Calculated properties

In the lab, PdS (P42/m) shows a band gap of 1.6 eV. Calculations on vysotskite (palladium(II) sulfide) [P4₂/m] with HSE06 hybrid DFT yield a calculated least direct gap of 1.11 eV.
With HSE06 hybrid DFT, we obtain for triclinic Bi₂F₁₂Hg [P1̄] a calculated least direct gap of 3.54 eV, a calculated band gap with spin-orbit coupling of 3.43 eV and a calculated least direct gap with spin-orbit coupling of 3.43 eV.
Calculations on monoclinic BrTe₂ThTl [P2₁/m] with HSE06 hybrid DFT yield a calculated least direct gap of 2.07 eV, a calculated band gap with spin-orbit coupling of 1.79 eV and a calculated least direct gap with spin-orbit coupling of 1.96 eV.
Calculations on tetragonal GeNa₂S₄Zn [I4̄] with HSE06 hybrid DFT yield a calculated least direct gap of 3.65 eV and a calculated band gap with spin-orbit coupling of 3.65 eV.
With HSE06 hybrid DFT, we obtain for orthorhombic NaO₄PdPt [Imma] a calculated least direct gap of 2.27 eV.
In experiments on BaSnS2 (P21/c), the band gap is 2.4 eV (monoclinic). Calculations on BaSnS2 [P21/c] with HSE06 hybrid DFT yield a calculated least direct gap of 2.55 eV.
With HSE06 hybrid DFT, we obtain for monoclinic tristrontium dinitride [C2/m] a calculated least direct gap of 1.71 eV and a calculated band gap with spin-orbit coupling of 1.59 eV.
Calculations on monoclinic CrFeO₆Y₂ [P2₁/c] with HSE06 hybrid DFT yield a calculated least direct gap of 3.15 eV.